r²SCAN gives KTh$_4$As$_5$ (R$\bar{3}$m, #166) (element: H) a mean binding energy of hydrogen in the interstices of -0.08 eV per atom, a ΔV/V$_0$ on H insertion of 3.0 % and a hydrogen atoms accommodated per host formula unit of 2.